| Compound | Symmetry | Case | Method | Formation energy at the VBM for charge state +1 [eV] | Formation energy at the VBM for charge state 0 [eV] | Formation energy at the VBM for charge state -1 [eV] |
|---|---|---|---|---|---|---|
| ScOCl | Pmmn, orthorhombic | N atom occupying an O lattice site, in the growth that favours it most | r²SCAN+rVV10 with HSE06 band edges | 1.37 | 2.44 | 4.21 |